{"compound": "B2 CaHg", "method": "r2SCAN", "magnetic moment [μB per formula unit]": 0.00}
{"compound": "cubic VPd3", "space_group": "Pm-3m", "method": "r²SCAN+rVV10", "remark": "other calculations of this phase find no net moment", "magnetic moment [μB per formula unit]": 1.40}
{"compound": "trigonal BaHfCl6", "space_group": "P-31c", "method": "r²SCAN+rVV10", "net magnetic moment per formula unit [μB]": 0.00}
{"compound": "VWO5", "space_group": "Amm2", "method": "HSE06", "remark": "another spin order may be lower", "total magnetic moment per formula unit [μB]": 1.00}
{"compound": "monoclinic Si(BO3)Cl", "space_group": "P2_1", "method": "r²SCAN+rVV10", "magnetic moment [μB/formula unit]": 0.00}
{"compound": "rhombohedral Ir2NiAg2", "space_group": "R-3m", "method": "PBEsol", "total magnetic moment per formula unit [μB]": 0.22}
{"compound": "monoclinic Ca4NiZn", "space_group": "C2/c", "method": "r2SCAN", "net moment per formula unit [μB]": 0.2}
{"compound": "tetragonal YGa15Al16As32", "space_group": "I-42m", "method": "r²SCANh", "net moment [μB/formula unit]": 0.00}
{"compound": "tetragonal EuCo2Ge2", "space_group": "I4/mmm", "method": "HSE06", "net moment [μB/formula unit]": 7.03}
{"compound": "cubic LiCu3ZrSe4", "space_group": "P-43m", "method": "PBE", "net moment [μB/formula unit]": 0.00}
{"compound": "orthorhombic InVO3", "space_group": "Pcca", "method": "r²SCAN+U", "remark": "the magnetic order is undecided", "total spin moment [μB/formula unit]": 2.0}
{"compound": "tetragonal Be4B", "space_group": "I4/m", "method": "r2SCAN", "magnetic moment [μB/formula unit]": 0.00}
{"compound": "hexagonal FePt", "space_group": "P-6m2", "method": "PBEsol", "remark": "another spin order may be lower", "total magnetic moment per formula unit [μB]": 3.12}
{"compound": "monoclinic NiPd5", "space_group": "C2/m", "method": "r2SCAN", "total magnetic moment [μB per formula unit]": 2.61}
{"compound": "monoclinic LiCu3Ge2O6", "space_group": "C2/m", "method": "r2SCAN", "magnetic moment per formula unit [μB]": 0.00}
{"compound": "Th2Mn3Fe", "space_group": "C2", "method": "r2SCAN", "total magnetic moment [μB/formula unit]": 0.00}
{"compound": "hexagonal LuRh6Ge4", "space_group": "P-6m2", "method": "r2SCAN", "net moment [μB/formula unit]": 0.00}
{"compound": "rhombohedral BiAlO3", "space_group": "R3m", "method": "r2SCAN", "total spin moment [μB per formula unit]": 0.00}
{"compound": "rhombohedral YFeCo2", "space_group": "R-3m", "method": "r2SCAN", "magnetic moment [μB per formula unit]": 4.85}
{"compound": "hexagonal KNpO2(CO3)", "space_group": "P6_3/mmc", "method": "r2SCAN", "net magnetic moment [μB per formula unit]": 0.00}
{"compound": "rhombohedral CuPO3", "space_group": "R32", "method": "PBE", "total magnetic moment per formula unit [μB]": 0.00}
{"compound": "KReCl6", "space_group": "R-3", "method": "PBEsol", "remark": "another spin order may be lower", "net moment [μB/formula unit]": 2.0}
{"compound": "vaterite-type YBO3", "space_group": "C2/c", "method": "r2SCAN", "magnetic moment [μB per formula unit]": 0.00}
{"compound": "cubic CoMn", "space_group": "Pm-3m", "method": "PBEsol", "magnetic moment per formula unit [μB]": 3.99}